Computed values

Compound	Theory	Remark	log₁₀(doping limit/cm⁻³)
4H-SiC crystal grown at 2200 °C (anion share 0.8) with Ga incorporated at 10^20.6 cm⁻³	VASP (PBEsol with hybrid band edges)	in holes, at the solubility limit	15.70
SnS:Na (50% SnSe, [Na] = 10^18.9 cm⁻³, growth temperature 450 °C, anion share 1)	HSE (33% exact exchange) defect energies in mass action	in holes, at the solubility limit	19.54